{"formula": "TiOs2Pb", "sg": "Fm-3m, no. 225", "xc": "rSCAN", "volume of the conventional unit cell [Å³]": 260.6, "number of formula units Z": 4}